First-principles data

| formula | symmetry | theory | result |
|---|---|---|---|
| Hf2WO7 | P21 | r²SCAN+rVV10 | volume of the conventional unit cell (40 atoms) 471.2 Å³ |
| BaCu2Se2 | P-3m1 | HISS+SOC | volume of the conventional unit cell 115.6 Å³; number of atoms in the cell 5 |
| WMoC | No. 33 | DFT-PBE | volume of the conventional unit cell 150.5 Å³; number of atoms in the cell 12 |
| Mg4VO5 | No. 87 | r²SCAN+rVV10 | volume of the conventional unit cell (Z = 2) 187.8 Å³ |
| HfZr2TiN4 | No. 47 | DFT-r2SCAN | volume of the conventional unit cell 91.17 Å³; number of atoms in the cell 8; volume per atom 11.40 Å³ |
| Na3CoPd3O8 | C2/m | r²SCAN+U | volume of the conventional unit cell 349.2 Å³; number of formula units Z 2; volume per atom 11.64 Å³ |
| SrPd3P | P4/nmm | DFT-r2SCAN | volume of the conventional unit cell (10 atoms) 185.9 Å³ |
| c-HfO2 | - | DFT-PBEsol | volume of the conventional unit cell 128.6 Å³; number of formula units Z 4; volume per atom 10.72 Å³ |
| Ti2PdAu | No. 225 | DFT-PBEsol | volume of the conventional unit cell 256.3 Å³; number of formula units Z 4 |
| TlTaSe3 | Cmc21 | r²SCAN+rVV10 | volume of the conventional unit cell (Z = 4) 534.6 Å³ |
| TiSiO4 | No. 141 | vdW-DF-cx | volume of the conventional unit cell 234.2 Å³; number of formula units Z 4 |
| C4H10N2S4 | No. 14 | vdW-DF3-opt2 | volume of the conventional unit cell 485.2 Å³; number of atoms in the cell 40 |
| TlNaAg2Se2 | P-3m1 | DFT-PBEsol | volume of the conventional unit cell (6 atoms) 140.5 Å³ |
| SrCu2Al9 | No. 141 | DFT-r2SCAN | volume of the conventional unit cell 821.3 Å³; number of atoms in the cell 48 |
| SrTiSi2O7 | Cmcm | SevenNet-l3i5 (machine-learned potential) | volume of the conventional unit cell (Z = 4) 568.4 Å³ |
| BaGa12O19 | No. 186 | DFT-r2SCAN | volume of the conventional unit cell (64 atoms) 672.0 Å³ |
| MgZn | No. 63 | MS0 | volume of the conventional unit cell 142.3 Å³; number of formula units Z 4 |
| PtSc2SnO6 | No. 146 | DFT-HSE06 | volume of the conventional unit cell (hexagonal axes) 364.6 Å³; number of formula units Z 3 |
| CsRbF2 | No. 62 | DFT-r2SCAN | volume of the conventional unit cell 390.7 Å³; number of formula units Z 4 |
| Ti2SnS5Se | No. 156 | r²SCAN+rVV10 | volume of the conventional unit cell 190.2 Å³; number of atoms in the cell 9 |
| Sc2TiN3 | No. 164 | DFT-r2SCAN | volume of the conventional unit cell (6 atoms) 63.78 Å³ |
| GaS | No. 187 | PBE+D3 | volume of the conventional unit cell 173.2 Å³; number of atoms in the cell 8; volume per atom 21.64 Å³ |
| C10H16O | No. 4 | r²SCAN+rVV10 | volume of the conventional unit cell (54 atoms) 413.6 Å³ |
| Ti3Sn | No. 223 | DFT-r2SCAN | volume of the conventional unit cell 146.3 Å³; number of formula units Z 2 |